Calculated properties

Si on Ga's site in CuPt-ordered GaAlAs2 (R3m) was studied in r²SCAN with HSE06 band edges, where its transition level ε(0/+1) measured from the VBM equals 1.70 eV and its transition level ε(0/+1) measured down from the CBM equals 0.01 eV.
I on Te's site in rhombohedral Sb2Te3 (R-3m) (site 6c at 0 0 0.21) was studied in DD-RSH-CAM, where its transition level ε(0/+1) measured from the VBM equals 0.30 eV and its transition level ε(0/+1) measured down from the CBM equals 0.00 eV.
Within r²SCAN with HSE06 band edges, a barium monovacancy in Ba2Sn3O8 (C2/m) is found to have a transition level ε(+2/+3) measured from the VBM of 0.76 eV, a transition level ε(+2/+3) measured down from the CBM of 3.10 eV, a transition level ε(+1/+2) measured from the VBM of 0.79 eV, a transition level ε(+1/+2) measured down from the CBM of 3.08 eV, a transition level ε(-2/-1) measured from the VBM of 1.77 eV and a transition level ε(-2/-1) measured down from the CBM of 2.09 eV.
Mg on Ga's site in CdGaPS (R3m) was studied in r²SCAN with HSE06 band edges, where its transition level ε(-1/0) measured from the VBM equals 0.06 eV and its transition level ε(-1/0) measured down from the CBM equals 2.07 eV.
Within HSE06 hybrid DFT, interstitial phosphorus in beta-Si3N4 (remark: further charges may be stable) is found to have a transition level ε(-1/0) measured from the VBM of 3.12 eV, a transition level ε(-1/0) measured down from the CBM of 2.65 eV, a transition level ε(-3/-1) measured from the VBM of 4.35 eV and a transition level ε(-3/-1) measured down from the CBM of 1.42 eV.
An yttrium-on-germanium substitution next to an oxygen monovacancy in α-quartz GeO2 (P3_121) was studied in r2SCAN meta-GGA (remark: a lower state of Y_Ge–v_O(+2) may be missing), where its transition level ε(+1/+2) measured from the VBM equals 0.14 eV.
A zirconium-on-samarium substitution in BaSm2PtO5 (P4/mbm) was studied in r²SCAN with HSE06 band edges (remark: 4f levels left out), where its transition level ε(0/+1) measured from the VBM equals 2.62 eV and its transition level ε(0/+1) measured down from the CBM equals 1.28 eV.
A lithium-on-zinc substitution in smithsonite (ZnCO3) was studied in DD-RSH-CAM (remark: further charges may be stable), where its transition level ε(-1/0) measured from the VBM equals 1.78 eV and its transition level ε(-1/0) measured down from the CBM equals 6.42 eV.
Within DD-RSH-CAM, interstitial hydrogen in La2Zr2O7 (C2/m) is found to have a transition level ε(-1/+1) measured from the VBM of 5.26 eV and a transition level ε(-1/+1) measured down from the CBM of 1.94 eV.
Within HSE06 hybrid DFT, F vacancy in KSbF6 (Ia-3) (remark: By its imaginary polar vibration the perfect crystal would distort at 0 K, and these numbers are for the undistorted form) is found to have a transition level ε(0/+1) measured from the VBM of 4.68 eV, a transition level ε(0/+1) measured down from the CBM of 3.11 eV, a transition level ε(-1/0) measured from the VBM of 5.59 eV and a transition level ε(-1/0) measured down from the CBM of 2.20 eV.
A chromium-on-zirconium substitution in polar orthorhombic ZrO2 was studied in r²SCAN with HSE06 band edges, where its transition level ε(+1/+2) measured from the VBM equals 0.96 eV, its transition level ε(+1/+2) measured down from the CBM equals 4.53 eV, its transition level ε(0/+1) measured from the VBM equals 1.52 eV, its transition level ε(0/+1) measured down from the CBM equals 3.98 eV, its transition level ε(-1/0) measured from the VBM equals 2.08 eV and its transition level ε(-1/0) measured down from the CBM equals 3.42 eV.
Interstitial strontium in Sr2NbN3 (C2/c) was studied in r²SCAN with HSE06 band edges (remark: further charges may be stable), where its transition level ε(+1/+2) measured from the VBM equals 2.29 eV, its transition level ε(+1/+2) measured down from the CBM equals 1.07 eV and its transition level ε(0/+1) measured from the VBM equals 2.60 eV.
Within HSE06 hybrid DFT, an yttrium-on-titanium substitution in anatase TiO2 (I4_1/amd) (remark: the host may rearrange around Y_Ti(+1)) is found to have a transition level ε(0/+1) measured from the VBM of 0.85 eV and a transition level ε(0/+1) measured down from the CBM of 2.79 eV.
Within DD-RSH-CAM, a selenium monovacancy in YCuOSe (P4/nmm) is found to have a transition level ε(+1/+2) measured from the VBM of 0.89 eV, a transition level ε(+1/+2) measured down from the CBM of 2.12 eV, a transition level ε(0/+1) measured from the VBM of 0.92 eV, a transition level ε(0/+1) measured down from the CBM of 2.09 eV, a transition level ε(-1/0) measured from the VBM of 2.57 eV and a transition level ε(-1/0) measured down from the CBM of 0.44 eV.
Within r²SCAN with HSE06 band edges, F on O's site in delafossite CuScO2 (R-3m) is found to have a transition level ε(0/+1) measured from the VBM of 2.64 eV, a transition level ε(0/+1) measured down from the CBM of 0.96 eV, a transition level ε(-1/0) measured from the VBM of 2.66 eV and a transition level ε(-1/0) measured down from the CBM of 0.94 eV.
A silicon monovacancy in andalusite (Al2SiO5) was studied in HSE06 hybrid DFT (remark: further charges may be stable), where its transition level ε(-3/-2) measured from the VBM equals 4.34 eV, its transition level ε(-3/-2) measured down from the CBM equals 2.48 eV, its transition level ε(-4/-3) measured from the VBM equals 4.69 eV and its transition level ε(-4/-3) measured down from the CBM equals 2.14 eV.
Within HSE06 hybrid DFT, P on Al's site in amorphous AlN (mean over sites) (remark: this method failed its lab check in oxides; a learned potential made the glass) is found to have a transition level ε(+1/+2) measured from the VBM of 2.19 eV, a transition level ε(+1/+2) measured down from the CBM of 1.33 eV, a transition level ε(0/+1) measured from the VBM of 1.32 eV, a transition level ε(0/+1) measured down from the CBM of 2.20 eV, a transition level ε(0/+2) measured from the VBM of 1.75 eV and a transition level ε(0/+2) measured down from the CBM of 1.76 eV.
Within HSE06 hybrid DFT, Al on Zr's site next to La on Zr's site in HfZrO4 (Pc) (an ordered alloy) (remark: the host may rearrange around Al_Zr–La_Zr(0)) is found to have a transition level ε(-2/0) measured from the VBM of 1.59 eV and a transition level ε(-2/0) measured down from the CBM of 4.00 eV.
A vanadium-on-tin substitution in ordered ZnSn0.5Si0.5P2 (I-4) was studied in HSE06 hybrid DFT, where its transition level ε(-1/0) measured from the VBM equals 0.48 eV and its transition level ε(-1/0) measured down from the CBM equals 1.47 eV.
Within HSE06 hybrid DFT, a sulfur-on-carbon substitution next to a scandium-on-silicon substitution in 4H-SiC (P6_3mc) (remark: at or just beyond a band edge in HSE06) is found to have a transition level ε(-1/+1) measured from the VBM of 3.23 eV and a transition level ε(-1/+1) measured down from the CBM of -0.09 eV.
Within HSE06 hybrid DFT, Si on Ga's site in Sr3Ga2O6 (I4/mmm) is found to have a transition level ε(0/+1) measured from the VBM of 2.83 eV and a transition level ε(0/+1) measured down from the CBM of 0.02 eV.
An aluminum-on-zinc substitution in Ba2ZnBi2 (Ibam) was studied in HSE06 hybrid DFT, where its transition level ε(0/+1) measured from the VBM equals 0.53 eV and its transition level ε(0/+1) measured down from the CBM equals 0.02 eV.
Within HSE06 hybrid DFT, interstitial hydrogen in cooperite (PtS) is found to have a transition level ε(0/+1) measured from the VBM of 1.63 eV and a transition level ε(0/+1) measured down from the CBM of 0.02 eV.
Within r²SCAN with HSE06 band edges, a potassium-on-barium substitution in Na2Ba2UO2S4 (P-1) (remark: further charges may be stable) is found to have a transition level ε(-1/0) measured from the VBM of 0.72 eV and a transition level ε(-1/0) measured down from the CBM of 1.84 eV.